Simulation summary

Calculations on a Li_i center in 1T-ZrS2 with HSE06 yield a transition level ε(0/+) measured from the VBM of 1.66 eV and a transition level ε(0/+) measured down from the CBM of 0.02 eV. Calculations on the F_O-H_i complex in α-Al2O3 with PBE0 yield a transition level ε(0/2+) measured from the VBM of 5.31 eV and a transition level ε(2-/0) measured from the VBM of 8.11 eV. Calculations on interstitial Ru in 2H-WS2 (space group P63/mmc) with r²SCAN+rVV10 with HSE06 band edges yield a transition level ε(2-/-) measured from the VBM of 1.28 eV and a transition level ε(2-/-) measured down from the CBM of 0.30 eV. With DD-RSH-CAM, we obtain for a H_i center in ordered Sn0.875Ge0.125O2 (space group Immm, No. 71) a transition level ε(0/+) measured from the VBM of 4.13 eV and a transition level ε(0/+) measured down from the CBM of 0.02 eV.